According to PBE+D3(BJ), a sheet of Bi2Te3 [R-3m] (1 layer) has a cleavage energy of 0.45 J/m².

According to PBE+D3(BJ), a sheet of ordered In₀.₅Ga₀.₅Te [#186] (1L) has a cleavage energy of 0.31 J/m².

According to PBE+D3(BJ), a sheet of 3R-MoS2 [R3m] (3 layers) has a cleavage energy of 0.55 J/m².

At the PBE+D3(BJ) level, a sheet of BiSbSeTe2 [R3m] (3 layers) shows a cleavage energy of 0.51 J/m².

According to PBE+D3(BJ), a sheet of WMoS4 [Cm] (1 layer) has a cleavage energy of 0.54 J/m².

At the DFT (LDA) level, a sheet of CdBiO₂Cl [#11] (1L) shows a cleavage energy of 0.83 J/m².

At the PBE+D3(BJ) level, a sheet of ordered GaSe₀.₅S₀.₅ [#160] (layer count 3) shows a cleavage energy of 0.31 J/m².

At the PBE+D3(BJ) level, a sheet of NaBiAsBr [#160] (layer count 3) shows a cleavage energy of 1.44 J/m².

According to PBE+D3(BJ), a sheet of Janus PtSSe (layer count 2) has a cleavage energy of 0.71 J/m².

According to DFT (LDA), a sheet of In2TeSe [R3m] (2 layers) has a cleavage energy of 0.18 J/m².

At the SevenNet-l3i5+D3(BJ) (machine-learned potential) level, a sheet of rhombohedral dibismuth triselenide [#166] (layer count 2) shows a cleavage energy of 0.39 J/m².

At the PBE+D3(BJ) level, a sheet of PtSTe [#186] (layer count 2) shows a cleavage energy of 1.05 J/m².

According to MACE-MPA-0+D3(BJ) (machine-learned potential), a sheet of ordered WSe₁.₅S₀.₅ [#8] (1L) has a cleavage energy of 0.51 J/m².

According to rev-vdW-DF2, a sheet of HfTe₂ (hafnium(IV) telluride) [#164] (layer count 2) has a cleavage energy of 0.38 J/m².

At the rev-vdW-DF2 level, a sheet of ordered GeSe₀.₅Te₀.₅ [#11] (layer count 2) (remark: doubtful: the cells may differ in a second way, such as a distortion that only some of them made, so their differences needn't come from the stated change) shows a cleavage energy of 0.49 J/m².

According to MACE-MPA-0+D3(BJ) (machine-learned potential), a sheet of ordered Sc₂Se₁.₅Te₁.₅ [#10] (1L) has a cleavage energy of 0.40 J/m².

At the PBE+D3(BJ) level, a sheet of Re3Se4Cl [P-1] (2 layers) shows a cleavage energy of 0.45 J/m².

At the PBE+D3(BJ) level, a sheet of ordered In₀.₅Ga₀.₅Se [#160] (layer count 3) shows a cleavage energy of 0.32 J/m².

At the PBE+D3(BJ) level, a sheet of Zn₂GeP₂Cl₂ [#5] (layer count 2) shows a cleavage energy of 0.48 J/m².

At the PBE+D3(BJ) level, a sheet of WSeTe [#164] (layer count 3) shows a cleavage energy of 0.64 J/m².

At the PBE+D3(BJ) level, a sheet of rhombohedral tungsten(IV) sulfide (layer count 3) shows a cleavage energy of 0.59 J/m².

At the PBE+D3(BJ) level, a sheet of WTiMo2Te8 [Pm] (1 layer) shows a cleavage energy of 0.70 J/m².

At the DFT (LDA) level, a sheet of SnBiSbTe₄ [#160] (1L) shows a cleavage energy of 0.31 J/m².

At the rev-vdW-DF2 level, a sheet of MoReS4 [Pm] (2 layers) shows a cleavage energy of 0.47 J/m².

According to r²SCAN+D3(BJ), a sheet of LiOH (anhydrous lithium hydroxide) [#129] (1L) has a cleavage energy of 0.42 J/m².

At the MACE-MPA-0+D3(BJ) (machine-learned potential) level, a sheet of ordered InSe₀.₅S₀.₅ [#160] (layer count 3) shows a cleavage energy of 0.26 J/m².

According to DFT (LDA), a sheet of ZrTe2 [P-3m1] (2 layers) has a cleavage energy of 0.31 J/m².

At the PET-OMat-S+D3(BJ) (machine-learned potential) level, a sheet of Janus SnSSe (layer count 4) shows a cleavage energy of 0.36 J/m².

According to DFT (LDA), a sheet of 4H-stannic sulfide (1L) has a cleavage energy of 0.22 J/m².

According to PBE+D3(BJ), a sheet of NbWS2Se2 [Cm] (1 layer) has a cleavage energy of 0.64 J/m².

At the SevenNet-l3i5+D3(BJ) (machine-learned potential) level, a sheet of BiAsSe2Te [R3m] (3 layers) shows a cleavage energy of 0.34 J/m².

According to r²SCAN+D3(BJ), a sheet of MoSeTe [P-3m1] (1 layer) has a cleavage energy of 0.44 J/m².